Simulation summary

With HSE06, we obtain for Tl3(HSeO3)(SeO4)·2H2O (space group P1) a computed electronic band gap of 4.40 eV.
Calculations on KZnP (space group P-6m2) (constrained to the KZnAs lattice) with HSE06@PBE yield a computed electronic band gap of 1.41 eV.
With HSE06, we obtain for KCdAs (space group P4/nmm) a computed electronic band gap of 0.89 eV.
Calculations on antifluorite Li2Se (space group Fm-3m) (+2% strain applied along the [111] axis) with GW (G0W0@PBE) yield a computed electronic band gap of 4.38 eV.